AlCs<sub>3</sub>O<sub>3</sub> in P2<sub>1</sub>/c, temperature: 300 | DFT-HSE06 | HSE06 lattice thermal conductivity κ<sub>lat</sub> in the c direction at room temperature from the phonon Boltzmann equation 0.63 W m⁻¹ K⁻¹